First-principles data

- Ho2 O4 S1 Si1 (Pbcm): r²SCAN electron Frohlich coupling 2.27, electron polaron binding 117 meV, electron polaron mass 0.92 m_e, hole Frohlich coupling 3.57, hole polaron binding 190 meV, mean longitudinal polar phonon 50 meV
- Ag4 Co2 F9 (C2/c): HSE sizes of the largest moments within atomic spheres (Co) 2.91 μB